Calculated properties

| Compound | Space group | Method | Result |
|---|---|---|---|
| Sr3Pd3Ga2Sn | Cm | PBEsol | cell volume (Z = 4) 815.9 Å³ |
| W4MoS6Te4 | Cm | PET-MAD-S 1.6+D3(BJ) (machine-learned potential) | conventional cell volume 634.6 Å³; number of formula units Z 2 |
| SnO | Pmc21 | optB86b-vdW | unit-cell volume (8 atoms) 152.2 Å³ |
| CrPt2Al4 | R-3m | HSE06 | cell volume V (hexagonal axes, 21 atoms) 322.3 Å³ |